Computed values

| Formula | Symmetry | Method | Remark | Result |
|---|---|---|---|---|
| rhombohedral AgK4I2Cl | #166 | r2SCAN+rVV10 | - | magnetic moment 0.00 μB/formula unit |
| orthorhombic BeGeN2 | #26 | r2SCAN | - | net moment 0.00 μB/formula unit |
| trigonal Y2NaPo3 | #164 | r2SCAN+rVV10 | - | total magnetic moment per formula unit 0.00 μB |
| orthorhombic ZnRa3Te4 | #62 | r2SCAN+rVV10 | - | total magnetic moment per formula unit 0.00 μB |
| orthorhombic La4SiO2 | #63 | r2SCAN+rVV10 | the magnetic order is undecided | total magnetic moment 0.8 μB per formula unit |
| tetragonal Mn4N3 | #139 | PBEsol | - | total magnetic moment per formula unit 8.64 μB |
| Ni10Pt9H2 | R-3m | r2SCAN | the magnetic order is undecided | total magnetic moment per formula unit 7.14 μB |
| orthorhombic CuBa2O3 | #71 | r2SCAN | - | total magnetic moment 0.00 μB per formula unit |
| monoclinic BiLiBr4 | #12 | r2SCAN | - | total magnetic moment 0.00 μB/formula unit |
| tetragonal BiCe2O2 | #139 | r2SCAN | other calculations of this phase find no net moment | magnetic moment 1.44 μB per formula unit |
| tetragonal MnLi2F4 | #139 | r2SCAN+U | - | total magnetic moment per formula unit 0.00 μB |
| Ti2GeO2 | Pmmn | PBEsol | - | total magnetic moment 0.00 μB per formula unit |
| Re2O5 | C2/c | PBE | - | net magnetic moment 0.00 μB/formula unit |
| monoclinic Hf2Se3S3 | #6 | r2SCAN+rVV10 | - | magnetic moment 0.00 μB/formula unit |
| triclinic C12H28Cl2CuN4O10 | #2 | r2SCAN+rVV10 | - | total magnetic moment per formula unit 1.00 μB |
| YbHfO3 | R3c | r2SCAN | - | total magnetic moment 0.00 μB per formula unit |